Calculated properties

Li2Ag2ZnF6 (C2/m, monoclinic) | HSE06 | computed minimum direct band gap: 3.99 eV | computed SOC-corrected band gap: 3.76 eV
Ca2ScRhO6 (P21/c, monoclinic) | r2SCAN | B0: 167 GPa
Li2SrO2 (P-3m1) | SevenNet-l3i5 (machine-learned potential) | B0: 71 GPa
CaPt5 (P6/mmm) | r2SCAN | ρ (I ∥ a) at room temperature: 21 μΩ·cm | ρc(300 K): 13 μΩ·cm